First-principles data

| Compound | Symmetry | Case | Theory | Remark | Result |
|---|---|---|---|---|---|
| Mn(H₂PO₄)₂·2H₂O | P2₁/c, #14 | - | r²SCAN+U+rVV10 | - | field gradient Vzz (Mn) 0.83 ×10²¹ V/m²; field gradient's asymmetry (Mn) 0.64; quadrupole coupling size (Mn) 6.65 MHz; highest NQR line (Mn) 1.87 MHz; field gradient Vzz (P) 3.42 ×10²¹ V/m²; field gradient's asymmetry (P) 0.85 |
| Hf2VIr3 | R-3m | - | r2SCAN meta-GGA | - | unscreened plasma energy of free electrons 3.77 eV; least unscreened plasma energy over polarisations 3.61 eV; lowest plasmon 16.20 eV; sunlight absorbed by an opaque piece 41 %; daylight through a 10 nm film 14 %; width of hyperbolic range 0.00 eV |
| Zr₂Ir₁₂Si₇ | P3̄, #147 | - | r2SCAN meta-GGA | - | absorption of a small sphere in water (400 to 700 nm) 11 μm²/μm³; absorption of a small sphere in water (700 to 1350 nm) 3.4 μm²/μm³ |
| MnSeO₄·5H₂O | P1̄, #2 | - | r²SCAN+U+rVV10 | - | electrons per atom (filled shells, O 2p) 5.0; band centre from the valence band top (filled shells, O 2p) -4.59 eV |
| La₄BiNTe | Cmcm, #63 | - | r²SCAN+rVV10 | - | magnetic moment 0.00 μB/atom |
| amorphous In2O3 | - | Mn on In's site, mean over sites | HSE06 hybrid DFT | this method failed its lab check; a learned potential made the glass; only 1 of 6 sites gave a value | effective correlation energy U (charge +1) 0.68 eV |
| Ge₅Si₂C | Cmm2, #35 | at 16 GPa | DFT-LDA | - | volume 16.0 Å³/atom |
| LaIn₂O₄I | P4/mmm, #123 | - | DFT (PBEsol) | - | lowest optical phonon at the zone centre (negative if imaginary) -79.14 cm⁻¹ |
| Fr2LiYbI6 | Fm-3m | - | r²SCAN+rVV10 | - | field gradient Vzz (Fr) -0.37 ×10²¹ V/m²; field gradient's asymmetry (Fr) 0.00; field gradient Vzz (Li) 0.00 ×10²¹ V/m²; field gradient Vzz (I) 15.5 ×10²¹ V/m²; field gradient's asymmetry (I) 0.17; quadrupole coupling size (I) 258 MHz |
| ordered VS₀.₄Se₀.₈Te₀.₈ | P3m1, #156 | - | rev-vdW-DF2 | - | density 5.934 g/cm³; mean distance to the nearest neighbour 2.522 Å; lattice constant a 3.423 Å; lattice constant c 31.57 Å; mean distance from the V site to its 6 nearest neighbours 2.548 Å |
| Si₃P₄ | P2₁/m, #11 | - | r2SCAN meta-GGA | - | formation energy -0.12 eV/atom |
| Mo₃CrC₄ | Imm2, #44 | (100) slab, 5.7 Å film | r2SCAN meta-GGA | - | work function 4.27 eV |
| TiFeIrGa | F4̄3m, #216 | at 600 K | r2SCAN meta-GGA | - | median free path (heat carriers) 27 nm; median speed (heat carriers) 2.7 km/s; median lifetime (heat carriers) 8.4 ps |
| Ti₆Co₅Ir | Immm, #71 | - | PBEsol+DMFT | - | largest lasting moment of a d shell in the paramagnet 0.539 μB; largest instantaneous moment of a d shell 1.618 μB; mass enhancement of the quasiparticles 1.658 |
| C₁₀H₁₈Cl₄N₄O₂W | C2/c, #15 | - | r²SCAN+rVV10 | - | mean Bader basin volume (N) 11.6 Å³; mean Bader basin volume (H) 6.3 Å³; mean Bader basin volume (W) 12.3 Å³; mean Bader basin volume (C) 9.9 Å³; mean Bader basin volume (O) 13.5 Å³; mean Bader basin volume (Cl) 31.5 Å³ |
| Rh₂HfGa | Fm3̄m, #225 | - | r2SCAN meta-GGA | - | wavelength (dip in reflectance) 490 nm; reflectance (dip in reflectance) 35 % |
| SnSiO3 | R-3 | - | r²SCAN+rVV10 | - | highest phonon frequency 929 cm-1; highest longitudinal phonon frequency at gamma 929 cm-1; mean phonon frequency 456 cm-1; Debye temperature of the mean phonon frequency 874 K; widest phonon gap 6 cm-1; zero point energy 84.7 meV/atom |
| C₁₀H₈N₂S₂ | P2₁/c, #14 | - | r²SCAN+rVV10 shifted to the HSE06 gap | - | refractive index at long wavelengths 1.96; electronic permittivity 3.85; refractive index at 589 nm 2.05; birefringence at long wavelengths 0.641; birefringence at 589 nm 0.763; Abbe number 14 |
| AgAu₆Ga | P4/mmm, #123 | - | r2SCAN meta-GGA | - | colour CIELAB (L*) 80; colour CIELAB (a*) 14; colour CIELAB (b*) 6; colour CIELAB (C*) 16 |
| Au(111) on top of YB₆(111) (calcium hexaboride type) | - | - | r²SCAN+rVV10 | - | work of separation 1.51 J/m²; work of adhesion (at most twice the metal's surface energy) 1.51 J/m²; spacing 2.13 Å |
| wurtzite GaN | P63mc | B on Ga's site next to B on Ga's site | HSE06 hybrid DFT | - | binding energy (positive if they attract) (Fermi level at the valence band's top) 0.57 eV; binding energy (positive if they attract) (Fermi level at mid-gap) -0.26 eV; binding energy (positive if they attract) (Fermi level at the conduction band's bottom) -0.26 eV; binding energy (positive if they attract) (between neutral defects) -0.26 eV |
| Ba2MgSe2F2 | P-4m2 | - | r2SCAN meta-GGA | doubtful | hole mass (harmonic mean over directions) 1.213 m_e |
| B₄AlSb₃As₂ | Imm2, #44 | +1.5% uniaxial strain along [001] | SCAN+rVV10 | - | density of states within about 0.2 eV of the Fermi level 0.064 states/eV per atom |
| glassy Si–O–Na (22.5 at.% Si, 55.8 at.% O and 21.7 at.% Na) | - | - | r²SCAN+rVV10 | a learned potential made the glass; this method failed its lab check; its conductivities tend to be low | Allen-Feldman thermal conductivity (600 K) 0.825 W/(m K) |